First-principles data

formula	symmetry	functional	result
Sc8RuZn2	C2/m	r2SCAN meta-GGA	main component Vzz of the EFG tensor at Ru -8.13 ×10²¹ V/m²; asymmetry parameter of the electric field gradient at Ru 0.44; abs(CQ) for Ru 90.4 MHz; highest nuclear quadrupole resonance frequency of ruthenium 26.2 MHz; main component Vzz of the EFG tensor at Zn -3.94 ×10²¹ V/m²; asymmetry parameter of the electric field gradient at Zn 0.41
Ca2Au4InGe3	P-4m2	r2SCAN meta-GGA	main component Vzz of the EFG tensor at Ca 0.84 ×10²¹ V/m²; asymmetry parameter of the electric field gradient at Ca 0.49; abs(CQ) for Ca 0.830 MHz; highest nuclear quadrupole resonance frequency of calcium 0.174 MHz; main component Vzz of the EFG tensor at In -7.69 ×10²¹ V/m²; asymmetry parameter of the electric field gradient at In 0.00
Hf2ZrNi2Rh2As4	Pm	r2SCAN meta-GGA	main component Vzz of the EFG tensor at Zr -1.55 ×10²¹ V/m²; asymmetry parameter of the electric field gradient at Zr 0.23; abs(CQ) for Zr 6.58 MHz; highest nuclear quadrupole resonance frequency of zirconium 1.96 MHz
La2Rh3PtP4	P-4m2	r2SCAN meta-GGA	main component Vzz of the EFG tensor at La -1.70 ×10²¹ V/m²; asymmetry parameter of the electric field gradient at La 0.16; abs(CQ) for La 8.48 MHz; highest nuclear quadrupole resonance frequency of lanthanum 1.81 MHz
Ca8As5At	I-4	r2SCAN+rVV10	main component Vzz of the EFG tensor at At 5.61 ×10²¹ V/m²; asymmetry parameter of the electric field gradient at At 0.00
KV5S8	Cm	r2SCAN meta-GGA	main component Vzz of the EFG tensor at K 1.68 ×10²¹ V/m²; asymmetry parameter of the electric field gradient at K 0.83; abs(CQ) for K 2.45 MHz; highest nuclear quadrupole resonance frequency of potassium 1.36 MHz
SnS	P4/nmm	r2SCAN+rVV10	main component Vzz of the EFG tensor at Sn -19.6 ×10²¹ V/m²; asymmetry parameter of the electric field gradient at Sn 0.00; main component Vzz of the EFG tensor at S 0.65 ×10²¹ V/m²; asymmetry parameter of the electric field gradient at S 0.00; abs(CQ) for S 1.09 MHz; highest nuclear quadrupole resonance frequency of sulfur 0.545 MHz
Fe3S8	R-3	r2SCAN meta-GGA	main component Vzz of the EFG tensor at Fe 2.87 ×10²¹ V/m²; asymmetry parameter of the electric field gradient at Fe 0.71
CaY2F8	C2/m	r2SCAN meta-GGA	main component Vzz of the EFG tensor at Ca 2.99 ×10²¹ V/m²; asymmetry parameter of the electric field gradient at Ca 0.43; abs(CQ) for Ca 2.95 MHz; highest nuclear quadrupole resonance frequency of calcium 0.620 MHz; main component Vzz of the EFG tensor at Y 6.73 ×10²¹ V/m²; asymmetry parameter of the electric field gradient at Y 0.08
Hf2Cu	C2/m	r2SCAN meta-GGA	main component Vzz of the EFG tensor at Cu 6.12 ×10²¹ V/m²; asymmetry parameter of the electric field gradient at Cu 0.51; abs(CQ) for Cu 32.6 MHz; highest nuclear quadrupole resonance frequency of copper 17.0 MHz
Y2ZnGe3	Pnma	r2SCAN meta-GGA	main component Vzz of the EFG tensor at Zn 2.90 ×10²¹ V/m²; asymmetry parameter of the electric field gradient at Zn 0.17; abs(CQ) for Zn 8.55 MHz; highest nuclear quadrupole resonance frequency of zinc 2.55 MHz
FeNi2Pt8	C2/m	r2SCAN meta-GGA	main component Vzz of the EFG tensor at Fe 1.12 ×10²¹ V/m²; asymmetry parameter of the electric field gradient at Fe 0.86; main component Vzz of the EFG tensor at Ni 3.94 ×10²¹ V/m²; asymmetry parameter of the electric field gradient at Ni 0.97; abs(CQ) for Ni 15.4 MHz; highest nuclear quadrupole resonance frequency of nickel 8.84 MHz
CoSnS	Pmn2_1	r2SCAN meta-GGA	main component Vzz of the EFG tensor at Co -5.39 ×10²¹ V/m²; asymmetry parameter of the electric field gradient at Co 0.45; abs(CQ) for Co 54.7 MHz; highest nuclear quadrupole resonance frequency of cobalt 11.5 MHz; main component Vzz of the EFG tensor at Sn -24.0 ×10²¹ V/m²; asymmetry parameter of the electric field gradient at Sn 0.52
Tl2PbSiO4	Pmn2_1	r2SCAN+rVV10	main component Vzz of the EFG tensor at Tl -20.6 ×10²¹ V/m²; asymmetry parameter of the electric field gradient at Tl 0.36; main component Vzz of the EFG tensor at Pb -23.8 ×10²¹ V/m²; asymmetry parameter of the electric field gradient at Pb 0.10; main component Vzz of the EFG tensor at Si -1.97 ×10²¹ V/m²; asymmetry parameter of the electric field gradient at Si 0.90
SrSeF6	R-3m	r2SCAN meta-GGA	main component Vzz of the EFG tensor at F 12.8 ×10²¹ V/m²; asymmetry parameter of the electric field gradient at F 0.36
AgCu2TaS4	P-42m	r2SCAN meta-GGA	main component Vzz of the EFG tensor at Ag -5.11 ×10²¹ V/m²; asymmetry parameter of the electric field gradient at Ag 0.00; main component Vzz of the EFG tensor at Cu -1.33 ×10²¹ V/m²; asymmetry parameter of the electric field gradient at Cu 0.43; abs(CQ) for Cu 7.07 MHz; highest nuclear quadrupole resonance frequency of copper 3.64 MHz